First-principles data

Calculations on LiGaGeO₄ (R3̄, #148) (evaluated at temperature T = 600 K) with r2SCAN meta-GGA yield a median free path of the heat carriers of 34 nm, a median group speed of heat-conducting phonon modes of 2.8 km/s and a τ_median of heat-conducting phonons of 11 ps.

Calculations on LiH₃NBr (P2₁, #4) with DD-PBE0 yield a calculated E_gap of 7.54 eV.

Calculations on the (01-12) surface of BaIn2Sn2Sb2 (R-3m) with r2SCAN meta-GGA yield a γ_surf of 0.52 J/m².

Calculations on V₂CoIr₉ (P4/mmm, #123) with r2SCAN + spin-orbit coupling yield an orbital moment per V atom (M ∥ c) of -0.005 μ_B, an orbital moment per V atom (M ∥ a) of 0.010 μ_B and an orbital moment per Co atom (M ∥ a) of 0.083 μ_B.

With r2SCAN meta-GGA, we obtain for La₂MgPd₄Sb₃ (P4̄m2, #115) a plasma frequency ωp of 3.57 eV, a r.m.s. Fermi speed of 4.76 ×10⁵ m/s, a ρ0λ product of 20.0 ×10⁻¹⁶ Ω m², an ωp,min of 2.85 eV, a largest principal value of ωp of 3.88 eV and a resistivity–mean free path product along the best axis of 16.8 ×10⁻¹⁶ Ω m².

Calculations on RhAsS (P2₁3, #198) with r2SCAN meta-GGA yield a static εr of 20.1.

Calculations on LaNi₂PO (Cmcm, #63) with r2SCAN meta-GGA yield a lowest zone-centre optic mode frequency (negative when imaginary) of 77.92 cm⁻¹.

Calculations on Ti₆NbIr₅ (Cmmm, #65) with r2SCAN meta-GGA yield a volume per atom of 15.1 Å³ per atom.

With r2SCAN+rVV10 with HSE06 band edges, we obtain for a MgSb₂O₆(001)/Bi₂MgO₆(100) junction a VBO (MgSb₂O₆ relative to Bi₂MgO₆) of 0.182 eV and a CBO (MgSb₂O₆ relative to Bi₂MgO₆) of 2.39 eV.

With r2SCAN+rVV10, we obtain for Sr₄BiI₅ (C2/m, #12) a n(Bi 6s) per atom summed over filled states of 1.8, a centroid of the occupied Bi 6s PDOS (E_VBM = 0) of -9.45 eV, a n(Bi 6p) per atom summed over filled states of 5.1, a centroid of the occupied Bi 6p PDOS (E_VBM = 0) of -0.79 eV, a n(I 5p) per atom summed over filled states of 5.7 and a centroid of the occupied I 5p PDOS (E_VBM = 0) of -3.34 eV.

Calculations on VTc (Pm3̄m, #221) with r2SCAN meta-GGA yield a plasma frequency ωp of 5.44 eV, a r.m.s. Fermi speed of 6.90 ×10⁵ m/s and a ρ0λ product of 12.4 ×10⁻¹⁶ Ω m².

With r2SCAN meta-GGA, we obtain for Sr₄Pt₉Al₁₃ (P6̄m2, #187) a DOS at the Fermi level (SOC included) of 0.43 per eV per atom.

Calculations on YRuGe (Pnma, #62) with r2SCAN meta-GGA yield an elastic modulus c11 of 206 GPa, an elastic modulus c12 of 84.9 GPa, an elastic modulus c13 of 86.1 GPa, an elastic modulus c22 of 202 GPa, an elastic modulus c23 of 128 GPa and an elastic modulus c33 of 184 GPa.

Calculations on U₃O₈ (Ama2, #40) with r2SCAN+U yield an elastic modulus c44 of 22.0 GPa, an elastic modulus c55 of 30.2 GPa and an elastic modulus c66 of 25.5 GPa.

With HSE06 + spin-orbit coupling, we obtain for electrons in the conduction band of Sb₂TeS₂ (R3̄m, #166) a highest power factor normalised by the relaxation time at 600 K with a Seebeck coefficient of magnitude no less than 100 microvolts per K of 33 ×10¹⁰ W/(m K² s).

With r2SCAN meta-GGA, we obtain for La₄PdGe₂ (I4̄2d, #122) an unscreened Drude plasma energy of 1.28 eV, a lowest principal unscreened plasma frequency of 1.13 eV, a lowest bulk plasmon energy of 11.75 eV, a fraction of incident sunlight absorbed by an opaque specimen of 49 %, a daylight transmittance of a 10 nm film of 26 % and a width of the hyperbolic region of 0.00 eV.

Calculations on YbHg(110) on top of Y₂MoO₆(100) with r2SCAN+rVV10 with HSE06 band edges (remark: this method failed a lab check: a barrier's change between two metals on one substrate) yield an electron injection barrier of 0.39 eV and a hole injection barrier of 2.94 eV.

With r2SCAN+rVV10, we obtain for CsCeTe₄ (P4/nbm, #125) (evaluated at temperature T = 300 K) a κph ∥ a of 1.1 W/mK, a κph ∥ b of 1.1 W/mK and a lattice thermal conductivity along the c axis of 0.58 W/mK.

With r2SCAN+rVV10, we obtain for HgP₂(0001) (R3m, #160) (Hg-terminated, with P beneath, from the bulk band edges) an E_vac − E_CBM of 4.29 eV.

Calculations on Cu₃(P₂O₇)₂ (P1̄, #2) with r2SCAN meta-GGA yield a net magnetization of 0.05 μB/atom.

Calculations on RuAl₃ (Pmmn, #59) with rSCAN yield a density of states N(E) averaged over approximately EF ± 0.2 eV of 0.585 states/eV per atom.

With HSE06 hybrid DFT, we obtain for rocksalt PbSe(111) (terminated by half a layer of Pb, with Se beneath, from the bulk band edges) a surface IP of 4.06 eV.

With r2SCAN meta-GGA, we obtain for Ni₄GeP (Pnma, #62) a volume per atom of 11.4 Å³ per atom.

Calculations on RbGaH (R3̄m, #166) with r2SCAN meta-GGA yield a formation energy of -0.22 eV per atom.